First-principles data

* Pd3As2Se4 in C2/c, temperature: 600, bands: hse06, carriers: electrons, doping: 19: AMSET without the carriers' screening of phonons (r²SCAN's bands fitted to HSE06's, with spin-orbit coupling) share of polar phonons in the pure crystal's scattering of electrons at 600 K 79 %, rate at which polar phonons scatter electrons in the pure crystal at 600 K 20.4 per ps, Seebeck coefficient with 10¹⁹ electrons per cm³ at 600 K by AMSET -425 μV/K